Computed values

Formula; Symmetry; Theory; Remark; Result
LiNiAl₄As₂; R3̄m; DFT-r2SCAN; -; magnetic moment per formula unit 0.00 μB
Cs2LiVO4; I-4; DFT-r2SCAN; -; magnetic moment 0.00 μB per formula unit
CrI₂; P6₃/mcm; r²SCAN+rVV10; -; total spin moment per formula unit 4.00 μB
CsTl₄Bi₃; R3̄m; DFT-r2SCAN; -; net moment per formula unit 0.00 μB
TiTaVIr; F4̄3m; DFT-r2SCAN; -; magnetic moment per formula unit 0.9 μB
V2ZrCrN4; Pmmm; DFT-r2SCAN; another spin order may be lower; net moment 6.40 μB per formula unit
CuAl₂AsSe₂; I4̄m2; DFT-r2SCAN; -; magnetic moment per formula unit 0.00 μB
CrSb₃SeS₇; R3m; mBEEF; another spin order may be lower; magnetic moment per formula unit 2.01 μB